DFT results

AlB2-type magnesium diboride (No. 191) by r2SCAN meta-GGA → unit cell volume 28.65 Å³, number of formula units Z 1
MoFeCo3 (No. 1) by r2SCAN meta-GGA → unit cell volume 59.98 Å³, number of formula units Z 1
PdZn3 (No. 139) by DFT-LDA → unit cell volume (8 atoms) 103.8 Å³, volume per atom 12.98 Å³
Ir2In3 (No. 164) by DFT-LDA → unit cell volume (Z = 1) 94.80 Å³, volume per atom 18.96 Å³